Calculated properties

scandium sesquisulfide in R-3c, no. 167 / DFT-r2SCAN / principal component of the electric field gradient at the scandium site: -0.078 ×10²¹ V/m² / ηQ(Sc): 0.00 / magnitude of the Sc quadrupole coupling constant: 0.418 MHz / highest-frequency Sc NQR line: 0.089 MHz / principal component of the electric field gradient at the sulfur site: -3.08 ×10²¹ V/m² / ηQ(S): 0.16
α-tricalcium dinitride / DFT-r2SCAN / principal component of the electric field gradient at the calcium site: -3.72 ×10²¹ V/m² / ηQ(Ca): 0.80 / magnitude of the Ca quadrupole coupling constant: 3.67 MHz / highest-frequency Ca NQR line: 0.732 MHz
LiSc2Br6 in C2/c, no. 15 / r2SCAN+rVV10 / principal component of the electric field gradient at the lithium site: 0.048 ×10²¹ V/m² / ηQ(Li): 0.02 / magnitude of the Li quadrupole coupling constant: 0.046 MHz / highest-frequency Li NQR line: 0.023 MHz / principal component of the electric field gradient at the scandium site: 2.37 ×10²¹ V/m² / ηQ(Sc): 0.69
U2ClF6 in C2/m, no. 12 / r2SCAN+U / principal component of the electric field gradient at the chlorine site: 9.42 ×10²¹ V/m² / ηQ(Cl): 0.44 / magnitude of the Cl quadrupole coupling constant: 18.6 MHz / highest-frequency Cl NQR line: 9.60 MHz
LiBaIn in I4/mmm, no. 139 / DFT-r2SCAN / principal component of the electric field gradient at the lithium site: -0.21 ×10²¹ V/m² / ηQ(Li): 0.89 / magnitude of the Li quadrupole coupling constant: 0.204 MHz / highest-frequency Li NQR line: 0.115 MHz / principal component of the electric field gradient at the barium site: 3.99 ×10²¹ V/m² / ηQ(Ba): 0.00
Zr2FeCu in P4/mmm, no. 123 / DFT-r2SCAN / principal component of the electric field gradient at the zirconium site: 3.20 ×10²¹ V/m² / ηQ(Zr): 0.33 / magnitude of the Zr quadrupole coupling constant: 13.6 MHz / highest-frequency Zr NQR line: 4.01 MHz / principal component of the electric field gradient at the iron site: -1.10 ×10²¹ V/m² / ηQ(Fe): 0.00
Ba2CoTaO6 in I4/mmm, no. 139 / r2SCAN+U / principal component of the electric field gradient at the barium site: -1.07 ×10²¹ V/m² / ηQ(Ba): 0.00 / magnitude of the Ba quadrupole coupling constant: 6.12 MHz / highest-frequency Ba NQR line: 3.06 MHz / principal component of the electric field gradient at the cobalt site: 11.9 ×10²¹ V/m² / ηQ(Co): 0.00
Sr8SnBi5 in I-4, no. 82 / r2SCAN+rVV10 / principal component of the electric field gradient at the tin site: 0.65 ×10²¹ V/m² / ηQ(Sn): 0.00